| Compound | Symmetry | Case | Functional | Remark | Result |
|---|---|---|---|---|---|
| CuNb13O33 | C2/m, no. 12 | copper-site magnesium | r2SCAN with HSE06 band edges | further charges may be stable; By its imaginary polar vibration the perfect crystal would distort at 0 K, and these numbers are for the undistorted form | Ec − ε(1+/0) 0.00 eV |
| chalcopyrite ZnSnN2 | - | nitrogen-site oxygen | r2SCAN with HSE06 band edges | further charges may be stable | Ec − ε(1+/0) 0.01 eV |
| double perovskite Ba2YSbO6 | - | missing yttrium atom | HSE06 hybrid DFT | - | Ec − ε(3+/2+) 5.06 eV; Ec − ε(2+/0) 4.58 eV |
| Bi2Pt2O7 | Fd-3m | Bi on Pt's site | r2SCAN with HSE06 band edges | - | Ec − ε(0/1-) 1.04 eV |
| wurtzite ZnO | - | zinc-site promethium | HSE06 hybrid DFT | further charges may be stable; 4f levels left out | Ec − ε(1+/0) 0.03 eV |
| α-PbO2-type SnO2 | - | oxygen-site nitrogen | r2SCAN with HSE06 band edges | - | Ec − ε(3+/2+) 2.34 eV; ε(0/1-) − Ev 2.93 eV; Ec − ε(0/1-) 0.20 eV |
| L-Mg2NF | - | magnesium-site vanadium | DD-RSH-CAM | - | Ec − ε(3+/2+) 4.75 eV; ε(2+/1+) − Ev 2.11 eV; Ec − ε(2+/1+) 2.77 eV; ε(1+/0) − Ev 3.13 eV; Ec − ε(1+/0) 1.76 eV |
| La6WO12 | R-3, no. 148 | lanthanum-site gadolinium | r2SCAN with HSE06 band edges | further charges may be stable; 4f levels left out | Ec − ε(2+/1+) 3.82 eV; Ec − ε(1+/0) 3.67 eV |